First-principles data

* Li2Ge2S3 (space group C2/m): HSE unit cell volume (14 atoms) 288.4 Å³
* NbIrNiAl (space group F-43m): HSE volume of the unit cell 227.2 Å³, number of formula units Z 4
* Cd4S2SeTe (space group P3m1): r²SCAN cell volume V 227.4 Å³, number of atoms in the cell 8, volume per atom 28.42 Å³
* Li3SbSe4 (space group P-43m, #215): r²SCAN unit cell volume 253.5 Å³, number of atoms in the cell 8
* PtNiSi2 (space group Pmc21, #26): MACE-MPA-0 (machine-learned potential) conventional cell volume (8 atoms) 109.7 Å³
* PtTe2 (space group Fd-3m): PET-OMAD-S (machine-learned potential) unit-cell volume (48 atoms) 1318 Å³
* Co2CuPtIr2Si6 (space group Pm, #6): MACE-MPA-0 (machine-learned potential) (remark: doubtful: the cells may differ in a second way, such as a distortion that only some of them made, so their differences needn't come from the stated change) unit cell volume 172.9 Å³, number of formula units Z 1
* HfMnGe (space group P-62m, #189): r²SCAN unit cell volume (9 atoms) 149.0 Å³
* InAl5As3Bi3 (space group P3m1, #156): PET-OMAD-S (machine-learned potential) unit cell volume 337.0 Å³, number of atoms in the cell 12, volume per atom 28.09 Å³
* MnPt4Zn (space group P4/mmm): GGA-PBEsol (remark: not the ground state) volume of the conventional unit cell (6 atoms) 86.16 Å³
* CaTa2O6 (space group Pnma, #62): DFT-LDA volume of the unit cell (36 atoms) 429.1 Å³
* Sc2MgB6 (space group Pbam): r²SCAN unit-cell volume (36 atoms) 357.8 Å³, volume per atom 9.940 Å³
* alpha-quartz SiO2 (space group P3221, #154): r²SCAN unit-cell volume 113.5 Å³, number of formula units Z 3, volume per atom 12.61 Å³
* AgCuNiAl (space group F-43m, #216): r²SCAN volume of the unit cell 210.6 Å³, number of atoms in the cell 16
* CoSnSb (space group F-43m, #216): GGA-PBEsol unit cell volume 233.3 Å³, number of atoms in the cell 12
* CaMgIn4O8 (space group Pm, #6): SevenNet-0+D3(BJ) (machine-learned potential) (remark: doubtful: it relaxed to a cell whose proportions differ from the given one's by over 8%) volume of the conventional unit cell (14 atoms) 193.8 Å³